First-principles data

We ran r²SCAN + SOC on PdSeO₄ [C2/c] (remark: The undoped crystal's own electrons and holes change the coefficient by 10 μV/K or more up to 10¹⁸ per cm³ at 900 K, and the second set's often at heavier doping and lower temperature too. Those values hang on the gap, and on giving electrons and holes the same relaxation time. r2SCAN usually makes a gap too narrow. HSE06 gives these bands a gap of 3.26 eV; The holes are so heavy that they may hop rather than move in bands, which the calculation assumes) and found that its relaxation-time-normalized electrical conductivity of the undoped crystal at 900 K is 0.00058 ×10¹⁸ per Ω m s.

When O vacancy in BaSnSi3O9 [P-6c2] (site 6k at 0.42 0.28 0.25, in the growth that favours it most) is calculated with r²SCAN with HSE06 band edges (remark: further charges may be stable), the defect formation enthalpy with the Fermi energy at midgap is 2.91 eV.

We ran DFT (r2SCAN) on Ca₂CoNi₃As₄ [P4̄m2] and found that its m(Co) is 1.50 Bohr magnetons.

When Lu₃Pt₄ [R3̄] is calculated with DFT (r2SCAN), the density of states at the Fermi level with spin-orbit coupling is 0.34 per eV per atom and the cohesive energy per atom with spin-orbit coupling (SOC) is 6.01 eV/atom.

We ran DFT (PBEsol) on BaCaAuP [F4̄3m] and found that its harmonic mean of the directional hole effective masses is 0.254 m₀, its VRH shear modulus G is 19.99 GPa, its E_VRH is 52.97 GPa, its elastic stiffness constant C11 is 100.8 GPa and its elastic stiffness constant C12 is 25.34 GPa.

We ran BEEF-vdW on CoSnO₃ [R3̄] and found that its total magnetic moment per atom is 0.60 μB per atom.

When C₁₆H₁₆ClNO₂ [P1̄] is calculated with r²SCAN+rVV10, the volume per atom is 9.2 Å3/atom.

When Sc2NiSi2 [P4/mbm] is calculated with DFT (r2SCAN), the Sc 3d electron count per atom (filled states) is 2.0, the mean energy of the filled scandium 3d states measured from the Fermi level is -1.88 eV, the Ni 3d electron count per atom (filled states) is 8.8, the mean energy of the filled nickel 3d states measured from the Fermi level is -2.22 eV, the Si 3p electron count per atom (filled states) is 3.1 and the mean energy of the filled silicon 3p states measured from the Fermi level is -3.29 eV.

As measured, HgGa2Te4 (I-4) has a density of 6.42 g/cm³ (direct experimental density, not x-ray). We ran r²SCAN+rVV10 on defect chalcopyrite HgGa₂Te₄ and found that its energy above the hull (EAH) is 0.0 meV atom⁻¹, its crystal binding energy relative to isolated atoms is 2.75 eV/atom, its density is 6.34 g cm⁻³ and its E_form (SOC) is -0.349 eV/atom.

We ran MS1 on NbPt₂SSe₅ [P3m1] (at 3 GPa) and found that its theoretical bandgap is 0.00 eV.

We ran DFT (r2SCAN) on pyrite FeS₂ [Pa3̄] and found that its TDDFT absorption depth at 30.4 nm is 50.9 nm, its TDDFT absorption depth at 58.4 nm is 6.7 nm, its reflectivity at 30.4 nm (TDDFT) is 0.69 % and its reflectivity at 58.4 nm (TDDFT) is 34.4 %.

We ran r²SCAN+rVV10 with HSE06 band edges on N on Se's site in Cd4SeS3 [Pmn21] (remark: further charges may be stable) and found that its charge-state transition level (0/−) referenced to the VBM is 0.54 eV and its charge-state transition level (0/−) under the CBM is 1.51 eV.